Formula; Space group; Functional; Result
KBa2P; R3m; r2SCAN+rVV10; unit cell volume (hexagonal axes, Z = 3) 663.5 Å³
TaCr2; I4_1/amd; GGA-PBEsol; unit cell volume (Z = 4) 161.1 Å³